{"formula": "monoclinic Y3Ir2Sn4", "sg": "C2/m", "xc": "DFT (r2SCAN)", "mean atoms-in-molecules (AIM) charge on Y [e]": 1.63, "mean atoms-in-molecules (AIM) charge on Ir [e]": -1.39, "mean atoms-in-molecules (AIM) charge on Sn [e]": -0.53}
{"formula": "RaMgS2", "sg": "Pmmn", "xc": "r2SCAN+rVV10", "mean atoms-in-molecules (AIM) charge on Ra [e]": 1.52, "mean atoms-in-molecules (AIM) charge on Mg [e]": 1.68, "mean atoms-in-molecules (AIM) charge on S [e]": -1.60}